Computed values

- F-43m BeSe(110) on I-42d CuAlS2(110): r²SCAN+rVV10 with dielectric-dependent hybrid r²SCAN band edges valence band offset ΔEv (positive if lower in CuAlS2) -0.34 eV
- rock-salt NaI(100)/tetragonal Ba2OTe(001): r²SCAN+rVV10 with HSE06 band edges valence band offset ΔEv (positive if lower in Ba2OTe) -1.66 eV, conduction band offset ΔEc (positive if lower in Ba2OTe) 0.394 eV